DFT results

Al2As5In3 [No. 160] by PET-OMAD-S+D3(BJ) (machine-learned potential) => cell volume (hexagonal axes) 757.7 Å³, number of formula units Z 3
Ba2Cu3F10 [No. 12] by DFT-r2SCAN => unit cell volume (60 atoms) 814.2 Å³, volume per atom 13.57 Å³
Hg6PbS7 [No. 160] by DFT-PBE => unit-cell volume (hexagonal axes) 1184 Å³, number of atoms in the cell 42
PbS3Zr [No. 99] by DFT-PBE => unit-cell volume (Z = 1) 135.9 Å³
Ca2Cl7K3 [No. 139] by DFT-PBEsol => unit cell volume (Z = 2) 732.7 Å³
mercuric cyanamide [No. 166] by vdW-DF2 => volume of the unit cell (hexagonal axes, Z = 3) 188.5 Å³
InLaO4Tl2 [No. 10] by DFT-r2SCAN => unit cell volume 139.0 Å³, number of atoms in the cell 8, volume per atom 17.38 Å³
CdCoTe2 [No. 8] by DFT-PBEsol => unit cell volume 222.8 Å³, number of atoms in the cell 8